| Compound | Functional | Remark | Result |
|---|---|---|---|
| zinc germanium magnesium gallium oxide glass (Ge/(Zn+Ge+Mg+Ga) = 0.3, Mg/(Zn+Ge+Mg+Ga) = 0.09, Ga/(Zn+Ge+Mg+Ga) = 0.07) | r2SCAN+rVV10 | a learned potential made the glass | average Z*(Ga) 2.90 e; average Z*(Ge) 3.35 e; average Z*(Mg) 2.11 e; average Z*(O) -1.91 e; average Z*(Zn) 2.14 e |
| zirconium lanthanum tellurium oxide glass (Zr/(Zr+La+Te) = 0.35, La/(Zr+La+Te) = 0.13) | r2SCAN+rVV10 | a learned potential made the glass | average Z*(La) 4.37 e; average Z*(O) -2.29 e; average Z*(Te) 3.98 e; average Z*(Zr) 5.07 e |
| tin hafnium indium oxide glass (Sn0.8Hf0.15In0.05O1.975) | r2SCAN+rVV10 | a learned potential made the glass | average Z*(Hf) 4.96 e; average Z*(In) 3.49 e; average Z*(O) -2.15 e; average Z*(Sn) 4.17 e |
| silicon boron phosphorus oxide glass (B/(Si+B+P) = 0.44, P/(Si+B+P) = 0.06) | r2SCAN+rVV10 | a learned potential made the glass | average Z*(B) 2.25 e; average Z*(O) -1.55 e; average Z*(P) 3.31 e; average Z*(Si) 3.23 e |
| amorphous Sn52Ga24Zn24 oxide | r2SCAN+rVV10 | a learned potential made the glass | average Z*(Ga) 3.05 e; average Z*(O) -2.05 e; average Z*(Sn) 4.03 e; average Z*(Zn) 2.24 e |
| silicon sodium boron oxide glass (Na/(Si+Na+B) = 0.33, B/(Si+Na+B) = 0.07) | r2SCAN+rVV10 | a learned potential made the glass | average Z*(B) 2.03 e; average Z*(Na) 1.07 e; average Z*(O) -1.59 e; average Z*(Si) 3.07 e |
| Si0.108B0.311C0.581:H glass (26 at.% H, 2.093 g/cm3) | r2SCAN+rVV10 | a learned potential made the glass | average Z*(B) 1.33 e; average Z*(C) -1.11 e; average Z*(H) -0.08 e; average Z*(Si) 2.39 e |
| amorphous Ge34Sb13S30Te23 | r2SCAN+rVV10 | a learned potential made the glass | average Z*(Ge) 2.23 e; average Z*(S) -2.36 e; average Z*(Sb) 2.53 e; average Z*(Te) -1.93 e |
| amorphous Si93Zr7 oxynitride with 20% N | r2SCAN+rVV10 | a learned potential made the glass; the cells have voids | average Z*(N) -2.09 e; average Z*(O) -1.76 e; average Z*(Si) 3.25 e; average Z*(Zr) 4.09 e |
| Zn-doped SnO2 glass (23 cation % Zn) | r2SCAN+rVV10 | a learned potential made the glass | average Z*(O) -2.07 e; average Z*(Sn) 4.08 e; average Z*(Zn) 2.25 e |
| Se-Sb-As-Si glass (27 at.% Sb, 17 at.% As and 12 at.% Si, balance Se) | r2SCAN+rVV10 | a learned potential made the glass | average Z*(As) -0.23 e; average Z*(Sb) 1.74 e; average Z*(Se) -1.67 e; average Z*(Si) 2.40 e |
| WO glass (atomic ratio W:O = 25:75) | r2SCAN+rVV10 | a learned potential made the glass; the cells have voids | average Z*(O) -1.81 e; average Z*(W) 5.43 e |
| Se-Te-Sb-Ge glass (17 at.% Te, 16 at.% Sb and 14 at.% Ge, balance Se) | r2SCAN+rVV10 | a learned potential made the glass | average Z*(Ge) 2.54 e; average Z*(Sb) 3.04 e; average Z*(Se) -1.59 e; average Z*(Te) 0.04 e |
| amorphous Si79P15Al6 oxide | r2SCAN+rVV10 | a learned potential made the glass; the cells have voids | average Z*(Al) 2.73 e; average Z*(O) -1.58 e; average Z*(P) 3.41 e; average Z*(Si) 3.24 e |
| titanium lanthanum oxide glass (Ti0.82La0.18O1.91) | r2SCAN+rVV10 | a learned potential made the glass | average Z*(La) 4.56 e; average Z*(O) -2.63 e; average Z*(Ti) 5.13 e |
| titanium aluminum hafnium oxide glass (Al/(Ti+Al+Hf) = 0.33, Hf/(Ti+Al+Hf) = 0.27) | r2SCAN+rVV10 | a learned potential made the glass | average Z*(Al) 3.16 e; average Z*(Hf) 5.02 e; average Z*(O) -2.33 e; average Z*(Ti) 4.69 e |